Computed values

Compound  Symmetry  System  Method  Remark  Result
ZrFe4Ni  F-43m  -  r2SCAN  -  formation energy relative to the convex hull 142 meV per atom; cohesive energy E_c 4.87 eV/atom; electronic DOS g(E_F) 1.02 per eV per atom; Sommerfeld constant without mass enhancement 14.46 mJ/(mol K²); theoretical density 7.77 g cm⁻³
Mg2Pd6BAs  P-1  -  r2SCAN  -  formation energy relative to the convex hull 96 meV per atom; cohesive energy E_c 4.18 eV/atom; electronic DOS g(E_F) 0.34 per eV per atom; Sommerfeld constant without mass enhancement 8.1 mJ/(mol K²); theoretical density 8.22 g cm⁻³
Nb2TaVGe4Sb4  I4mm  -  PBEsol+DMFT  -  Sommerfeld coefficient γ 11.83 mJ/(mol K²)
pure FeAl6  -  -  r2SCAN  -  volume change relative to the constituent elements -4.32 %; formation energy -86.8 kJ/mol; energy relative to competing phases -8.4 kJ/mol
NbPt3Si  P4/nmm  -  PET-MAD, harmonic, at constant volume, on a structure that the potential relaxed and DFT didn't  -  harmonic phonon heat capacity at 298 K calculated with a machine-learned potential 116.5 J/(mol K)
BaNbV2O8  P-3m1  -  r2SCAN+U  -  formation energy relative to the convex hull 64 meV per atom; electronic DOS g(E_F) 0.15 per eV per atom; Sommerfeld constant without mass enhancement 4.3 mJ/(mol K²); theoretical density 3.93 g cm⁻³
TiNiGa  P-62m  -  r2SCAN  -  formation energy relative to the convex hull 0.0 meV per atom; cohesive energy E_c 4.64 eV/atom; electronic DOS g(E_F) 0.44 per eV per atom; Sommerfeld constant without mass enhancement 3.15 mJ/(mol K²); theoretical density 7.16 g cm⁻³
Rh3VS4  P-43m  -  r2SCAN  -  isochoric heat capacity C_V at T = 50 K 47.2 J/(mol K); isochoric heat capacity C_V at T = 100 K 92.0 J/(mol K); isochoric heat capacity C_V at T = 200 K 152.0 J/(mol K); isochoric heat capacity C_V at T = 298 K 174.4 J/(mol K); isochoric heat capacity C_V at T = 600 K 192.8 J/(mol K); isochoric heat capacity C_V at T = 1000 K 196.8 J/(mol K)
La3C2Br3  C2221  -  r2SCAN+rVV10  -  formation energy relative to the convex hull 0.0 meV per atom; cohesive energy E_c 5.58 eV/atom; electronic DOS g(E_F) 0.12 per eV per atom; Sommerfeld constant without mass enhancement 2.24 mJ/(mol K²); theoretical density 5.34 g cm⁻³
CuAg5ZnO8  Immm  -  PBEsol+DMFT  -  Sommerfeld coefficient γ 16.52 mJ/(mol K²)
SrIrGaAl3  Pmma  -  r2SCAN  -  formation energy relative to the convex hull 86 meV per atom; cohesive energy E_c 4.37 eV/atom; electronic DOS g(E_F) 0.27 per eV per atom; Sommerfeld constant without mass enhancement 3.84 mJ/(mol K²); theoretical density 6.04 g cm⁻³; E_form (SOC) -0.613 eV/atom
Cd2UO5  C2/c  -  r2SCAN  -  S_vib(50 K) 27.2 J/(mol K); S_vib(100 K) 72.8 J/(mol K); S_vib(200 K) 153.6 J/(mol K); S_vib(298 K) 215.2 J/(mol K); S_vib(600 K) 340.0 J/(mol K); S_vib(1000 K) 439.2 J/(mol K)
LaCr4Al8  I4/mmm  -  r2SCAN  -  isochoric heat capacity C_V at T = 50 K 42 J/(mol K); isochoric heat capacity C_V at T = 100 K 150 J/(mol K); isochoric heat capacity C_V at T = 200 K 257 J/(mol K); isochoric heat capacity C_V at T = 298 K 291 J/(mol K); isochoric heat capacity C_V at T = 600 K 316 J/(mol K); isochoric heat capacity C_V at T = 1000 K 321 J/(mol K)
Ag9Zn2Sn  P4/mmm  -  r2SCAN  -  formation energy relative to the convex hull 30 meV per atom; cohesive energy E_c 2.66 eV/atom; electronic DOS g(E_F) 0.24 per eV per atom; Sommerfeld constant without mass enhancement 6.7 mJ/(mol K²); theoretical density 9.78 g cm⁻³; E_form (SOC) 0.012 eV/atom
CuAuSb3  P-6c2  -  r2SCAN  -  formation energy relative to the convex hull 136 meV per atom; cohesive energy E_c 2.89 eV/atom; electronic DOS g(E_F) 0.41 per eV per atom; Sommerfeld constant without mass enhancement 4.80 mJ/(mol K²); theoretical density 9.19 g cm⁻³; E_form (SOC) 0.101 eV/atom
NaMnVO4  Pnma  -  r2SCAN+U  -  S_vib(50 K) 11.9 J/(mol K); S_vib(100 K) 42.7 J/(mol K); S_vib(200 K) 105.0 J/(mol K); S_vib(298 K) 154.7 J/(mol K); S_vib(600 K) 259.0 J/(mol K); S_vib(1000 K) 343.7 J/(mol K)
Ti3Sb  Pm-3m  -  PBEsol+DMFT  -  Sommerfeld coefficient γ 18.796 mJ/(mol K²)
Sc6Au5Sn  Immm  -  r2SCAN  -  formation energy relative to the convex hull 33 meV per atom; cohesive energy E_c 4.52 eV/atom; electronic DOS g(E_F) 0.64 per eV per atom; Sommerfeld constant without mass enhancement 18.2 mJ/(mol K²); theoretical density 9.54 g cm⁻³; E_form (SOC) -0.837 eV/atom
NdPdZn  P-62m  -  r2SCAN  -  formation energy relative to the convex hull 12 meV per atom; electronic DOS g(E_F) 0.63 per eV per atom; Sommerfeld constant without mass enhancement 4.47 mJ/(mol K²); theoretical density 8.39 g cm⁻³
Ti2FeIr  P4/mmm  -  PBEsol+DMFT  -  Sommerfeld coefficient γ 17.340 mJ/(mol K²)
Sc2InSb  I-4m2  -  r2SCAN  -  formation energy relative to the convex hull 140 meV per atom; cohesive energy E_c 3.95 eV/atom; electronic DOS g(E_F) 0.47 per eV per atom; Sommerfeld constant without mass enhancement 4.40 mJ/(mol K²); theoretical density 5.96 g cm⁻³; E_form (SOC) -0.700 eV/atom
SrMgIn2Ga2  P-3m1  -  r2SCAN  -  formation energy relative to the convex hull 88 meV per atom; cohesive energy E_c 2.65 eV/atom; electronic DOS g(E_F) 0.43 per eV per atom; Sommerfeld constant without mass enhancement 6.06 mJ/(mol K²); theoretical density 5.46 g cm⁻³
TaPdSi  Pnma  -  PBEsol+DMFT  -  Sommerfeld coefficient γ 3.837 mJ/(mol K²)
Y4RuAl  C2/c  -  r2SCAN  -  formation energy relative to the convex hull 53 meV per atom; cohesive energy E_c 4.70 eV/atom; electronic DOS g(E_F) 0.89 per eV per atom; Sommerfeld constant without mass enhancement 12.54 mJ/(mol K²); theoretical density 4.98 g cm⁻³
Hf2Ir2Co2GaAl  P-4m2  (001) plane strained biaxially by -2.4%  PBEsol+DMFT  -  Sommerfeld coefficient γ 26.056 mJ/(mol K²)
Mg8Au2Sn  Cm  -  r2SCAN  -  formation energy relative to the convex hull 74 meV per atom; cohesive energy E_c 2.48 eV/atom; electronic DOS g(E_F) 0.30 per eV per atom; Sommerfeld constant without mass enhancement 7.7 mJ/(mol K²); theoretical density 5.17 g cm⁻³; E_form (SOC) -0.325 eV/atom
CaIrN  P42/mmc  -  r2SCAN  -  formation energy relative to the convex hull 0.0 meV per atom; cohesive energy E_c 5.42 eV/atom; electronic DOS g(E_F) 0.29 per eV per atom; Sommerfeld constant without mass enhancement 2.07 mJ/(mol K²); theoretical density 8.23 g cm⁻³; E_form (SOC) -0.749 eV/atom
lead orthoarsenate (Pb3(AsO4)2)  P21/c  -  r2SCAN  -  S_vib(50 K) 62 J/(mol K); S_vib(100 K) 146 J/(mol K); S_vib(200 K) 274 J/(mol K); S_vib(298 K) 369 J/(mol K); S_vib(600 K) 566 J/(mol K); S_vib(1000 K) 724 J/(mol K)
MnCoZn  P3m1  -  r2SCAN  -  formation energy relative to the convex hull 113 meV per atom; cohesive energy E_c 3.18 eV/atom; electronic DOS g(E_F) 0.63 per eV per atom; Sommerfeld constant without mass enhancement 4.41 mJ/(mol K²); theoretical density 7.80 g cm⁻³
amorphous Sn58In24Mg18 oxide  -  -  r2SCAN+rVV10  a learned potential made the glass  phonon contribution to the entropy at 300 K 2.37 k_B per atom; vibrational zero-point energy 67.4 meV per atom
Cr2Mn3Ga  P4/mmm  -  r2SCAN  -  formation energy relative to the convex hull 57 meV per atom; cohesive energy E_c 3.31 eV/atom; electronic DOS g(E_F) 0.63 per eV per atom; Sommerfeld constant without mass enhancement 8.94 mJ/(mol K²); theoretical density 6.52 g cm⁻³
LaY14Sc  P4/mmm  -  r2SCAN  -  formation energy relative to the convex hull 84 meV per atom; cohesive energy E_c 4.02 eV/atom; electronic DOS g(E_F) 1.45 per eV per atom; Sommerfeld constant without mass enhancement 54.7 mJ/(mol K²); theoretical density 4.46 g cm⁻³